Computed values

Formula; Symmetry; System; Theory; d_max from Ge to its first coordination shell [Å]; ⟨ε_⊥⟩ [%]
WMoSiGe3; Cm; uniaxial [100] strain of -0.5%; r²SCAN; 2.738; 0.088